formula & symmetry & functional & result \\
\hline
Zr4AuC2Sb & P-6m2 & r²SCAN & interband ε2 (3 eV) 13; interband ε2 (5 eV) 9.6 \\
MgRh6Ga5 & Immm & r²SCAN & interband ε2 (0.5 eV) 21; interband ε2 (0.75 eV) 16; interband ε2 (1 eV) 21; interband ε2 (1.25 eV) 22; interband ε2 (1.5 eV) 20; interband ε2 (2 eV) 16 \\